r²SCAN gives Cu7S3Cl4 (R3) a total spin moment of 0.00 μB/formula unit.

r²SCAN predicts that Ti8CoSb2 (C2/m) has a magnetic moment per formula unit of 0.00 μB.

LDA (VWN) gives VNbO4 (Cmmm) (remark: other calculations of this phase find no net moment) a net magnetic moment of 1.82 μB per formula unit.

r²SCAN gives karrooite (MgTi2O5) (Cmcm) a magnetic moment of 0.00 μB per formula unit.

r²SCAN predicts that KNa3GeNb2TeO12 (C2/m) has a total spin moment of 0.00 μB per formula unit.

r²SCAN gives LiCa2IO6 (R-3) a total spin moment per formula unit of 0.00 μB.

HSE gives Rh2O3(II)-type Ga2O3 a M_tot of 0.00 μB per formula unit.

PBE+U gives Na2Li2CrO4 (Cmcm) (remark: another spin order may be lower) a net magnetic moment per f.u. of 2.00 μ_B.